- SnGeS2 (space group P21/m), wavelength: 670, thickness: 2500, diameter: 30, bias: 5, gap: HSE06, bands: semilocal: AMSET (on r2SCAN's bands) mobility of electrons in the photodiode 104.1 cm²/(V s), mobility of holes in the photodiode 49.5 cm²/(V s)